tetragonal Zn2SiTe4 (space group I-42m), electrons by HSE06 with spin–orbit coupling → Seebeck coefficient at 300 K (doping 1e+18 per cm³) -419 μV/K, Seebeck coefficient at 300 K (doping 1e+19 per cm³) -228 μV/K, Seebeck coefficient at 300 K (doping 1e+20 per cm³) -80 μV/K, Seebeck coefficient at 300 K (doping 1e+21 per cm³) -39 μV/K
orthorhombic Ta6RuRh5 (space group Immm) by r2SCAN → colour CIELAB (L*) 79, colour CIELAB (a*) -4, colour CIELAB (b*) -2, colour CIELAB (C*) 4
trigonal Bi5SbS4Te5 (space group P3m1) by PET-OMat-S+D3(BJ) (machine-learned potential) → lowest optical phonon at the zone centre (negative if imaginary) 15.46 cm⁻¹
orthorhombic Sc5MgZn6 (space group Immm) by r2SCAN → plasma frequency 3.43 eV, rms Fermi velocity 3.69 ×10⁵ m/s, resistivity times mean free path 16.9 ×10⁻¹⁶ Ω m², lowest plasma frequency 2.84 eV, highest plasma frequency 3.75 eV, resistivity times mean free path along best axis 14.9 ×10⁻¹⁶ Ω m²
Ta5Mo3 (space group P4/mmm) by RPA@r2SCAN → formation energy -0.1 eV/atom
tetragonal MgMnHfO4 (space group P4122) by r2SCAN+U → bulk modulus 146 GPa
cubic KMgBO3 (space group P213), electrons by r2SCAN with spin–orbit coupling → highest power factor over relaxation time (300 K) 3.0 ×10¹⁰ W/(m K² s), highest power factor over relaxation time (600 K) 8.5 ×10¹⁰ W/(m K² s), highest power factor over relaxation time (900 K) 15 ×10¹⁰ W/(m K² s)
orthorhombic Ta2MoSi6 (space group C222) by r2SCAN → interband ε2 (0.5 eV) 38, interband ε2 (0.75 eV) 27, interband ε2 (1 eV) 14, interband ε2 (1.25 eV) 9.9, interband ε2 (1.5 eV) 12, interband ε2 (2 eV) 22
hexagonal CsCrH3 (space group P63/mmc) by r2SCAN → field gradient Vzz (Cs) 7.19 ×10²¹ V/m², field gradient's asymmetry (Cs) 0.02, quadrupole coupling size (Cs) 0.596 MHz, highest NQR line (Cs) 0.128 MHz, field gradient Vzz (Cr) -5.21 ×10²¹ V/m², field gradient's asymmetry (Cr) 0.00
Cd2MnI6 (space group P-31m) by r2SCAN+U+rVV10 → energy above competing phases 2 meV/atom
tetragonal V4Cr3Al (space group P4/mmm) by r2SCAN → Curie temperature 933 K, mean field temperature 1360 K, Curie Weiss temperature -2980 K, magnon bandwidth 690 meV
monoclinic GaMoO3 (space group C2/c) by r2SCAN+U shifted to the HSE06 gap → refractive index at long wavelengths 2.01, electronic permittivity 4.03, refractive index at 589 nm 2.07, birefringence at long wavelengths 0.048, birefringence at 589 nm 0.059, onset of direct absorption at 1 per μm 3.20 eV
rhombohedral InAlAs2 (space group R3m), arsenic on the indium site (AsIn) by r2SCAN+rVV10 with HSE06 band edges → emission width at 300 K (electron capture at charge +1) 0.26 eV
orthorhombic LaMgPtAl (space group Cmc21) by r2SCAN → bulk modulus 76 GPa
δ-Ho2Si2O7 (space group Pnma) by r2SCAN → electron mass (along b) 0.43 m_e, electron mass (along c) 0.47 m_e, electron mass (along a) 0.48 m_e
monoclinic MnC2O4·2H2O(2 0 -1) surface (space group C2/c), terminated by 2 H over O, from the bulk band edges by HSE06 → surface ionization energy 5.8 eV